According to r2SCAN+rVV10, Aea2 Si2CN4(100) on Fm-3m BaSe(100) has a work of separation W_sep of 0.722 J/m^2, a shortest interatomic distance across the interface of 2.30 angstrom and an interfacial dipole of 0.502 eV.
According to r2SCAN+rVV10, Fm-3m Cu(100) on Immm Rb2PtS2(001) has a shortest interatomic distance across the interface of 3.41 angstrom and an interfacial dipole of 2.78 eV.